DFT results

BaMgTe2O7 [Ama2], (010) surface by r²SCAN+rVV10 => surface electron affinity at the semilocal level 2.22 eV, semilocal ionisation potential IP = E_vac − EV 5.22 eV
lithium niobite (LiNbO2), (0001)-oriented surface by r²SCAN+rVV10 => surface electron affinity at the semilocal level -0.40 eV, semilocal ionisation potential IP = E_vac − EV 1.45 eV